DFT results

[PET-OMat-S (machine-learned potential)] monoclinic Cu3Pd7 (C2, No. 5): conventional cell volume (20 atoms) = 288.4 Å³
[PET-MAD-S 1.6 (machine-learned potential)] cubic AgCl6K2W (Fm-3m, No. 225): unit cell volume = 1060 Å³, number of atoms in the cell = 40, volume per atom = 26.49 Å³
[DFT-r2SCAN] tetragonal MgSiSr (P4/nmm, No. 129): unit cell volume (Z = 2) = 154.8 Å³
[DFT-PBEsol] hexagonal Al3Th (P63/mmc, No. 194): cell volume V (Z = 2) = 166.1 Å³
[r2SCAN+rVV10] HfTiIr2As2 (R3m): unit cell volume (hexagonal axes) = 321.7 Å³, number of formula units Z = 3
[DFT-PBE] cubic C3Hf4N (Pm-3m, No. 221): unit cell volume = 98.56 Å³, number of atoms in the cell = 8
[MACE-MPA-0 (machine-learned potential)] rhombohedral Ca2HfO6Zr (R3m, No. 160): conventional cell volume (hexagonal axes) = 432.5 Å³, number of atoms in the cell = 30
[DFT-r2SCAN] CHf2Pb MAX phase: unit cell volume (Z = 2) = 143.4 Å³
[DFT-r2SCAN] Nb2PdSn (P21/m): conventional cell volume (8 atoms) = 145.8 Å³
[DFT-r2SCAN] rhombohedral AuBPt2 (R3m, No. 160): cell volume (hexagonal axes) = 173.9 Å³, number of formula units Z = 3
[rigid-ion Morse (force field)] monoclinic ordered Ba0.2Sr0.8O (C2/m, No. 12): cell volume = 354.8 Å³, number of atoms in the cell = 20
[DFT-PBEsol] rhombohedral Ca2S4TeZn3 (R3m, No. 160): volume of the conventional unit cell (hexagonal axes) = 737.5 Å³, number of formula units Z = 3